formula	symmetry	method	result
SnAu2Ca3	P4/mmm	DFT-r2SCAN	second-order elastic constant C11 80.4 GPa; second-order elastic constant C12 34.9 GPa; second-order elastic constant C13 37.9 GPa; second-order elastic constant C33 83.0 GPa; second-order elastic constant C44 31.7 GPa; second-order elastic constant C66 25.0 GPa
Cu2AsPO7	Cm	DFT-r2SCAN	second-order elastic constant C11 97.7 GPa; second-order elastic constant C12 46.0 GPa; second-order elastic constant C13 73.7 GPa; second-order elastic constant C22 252 GPa; second-order elastic constant C23 128 GPa; second-order elastic constant C33 215 GPa
YPtSb	F-43m	DFT-r2SCAN	second-order elastic constant C11 177 GPa; second-order elastic constant C12 72.7 GPa; second-order elastic constant C44 53.1 GPa
GdK3As2S8	C2/c	r²SCAN+rVV10	second-order elastic constant C11 38.2 GPa; second-order elastic constant C12 12.0 GPa; second-order elastic constant C13 16.6 GPa; second-order elastic constant C22 28.2 GPa; second-order elastic constant C23 9.3 GPa; second-order elastic constant C33 44.5 GPa
Hf2Ni9Ga	P4/mmm	DFT-r2SCAN	second-order elastic constant C11 285 GPa; second-order elastic constant C12 155 GPa; second-order elastic constant C13 161 GPa; second-order elastic constant C33 279 GPa; second-order elastic constant C44 127 GPa; second-order elastic constant C66 117 GPa
Y2Ag3AuAl4	P-4m2	DFT-r2SCAN	second-order elastic constant C11 138 GPa; second-order elastic constant C12 62.2 GPa; second-order elastic constant C13 83.6 GPa; second-order elastic constant C33 124 GPa; second-order elastic constant C44 42.4 GPa; second-order elastic constant C66 37.2 GPa
Ni5GaAs2	Immm	DFT-r2SCAN	second-order elastic constant C44 69.6 GPa; second-order elastic constant C55 52.8 GPa; second-order elastic constant C66 67.2 GPa
cubic double perovskite MgSr2TeO6	Fm-3m	DFT-r2SCAN	second-order elastic constant C11 247 GPa; second-order elastic constant C12 80.5 GPa; second-order elastic constant C44 101 GPa
MnMgSc2	P4/mmm	DFT-r2SCAN	second-order elastic constant C11 90.4 GPa; second-order elastic constant C12 34.9 GPa; second-order elastic constant C13 47.7 GPa; second-order elastic constant C33 68.5 GPa; second-order elastic constant C44 52.1 GPa; second-order elastic constant C66 44.2 GPa
CaNiP2O7	P-1	r²SCAN+U	second-order elastic constant C24 2.1 GPa; second-order elastic constant C25 -4.4 GPa; second-order elastic constant C26 15.1 GPa; second-order elastic constant C34 9.0 GPa; second-order elastic constant C35 6.0 GPa; second-order elastic constant C36 -2.9 GPa
scandium(III) telluride	C2/m	r²SCAN+rVV10	second-order elastic constant C11 83.8 GPa; second-order elastic constant C12 20.8 GPa; second-order elastic constant C13 25.0 GPa; second-order elastic constant C22 83.9 GPa; second-order elastic constant C23 24.9 GPa; second-order elastic constant C33 74.4 GPa
Sn2NiLa8	C2/m	DFT-r2SCAN	second-order elastic constant C44 15.3 GPa; second-order elastic constant C55 18.1 GPa; second-order elastic constant C66 18.9 GPa; second-order elastic constant C15 -4.7 GPa; second-order elastic constant C25 0.6 GPa; second-order elastic constant C35 -6.7 GPa